First-principles data

1. Zr<sub>6</sub>O (P-31c): r2SCAN unit cell volume 286.0 Å³, number of formula units Z 2
2. BaGe<sub>3</sub>O<sub>7</sub> (P2<sub>1</sub>): HSE06 unit cell volume 364.5 Å³, number of formula units Z 2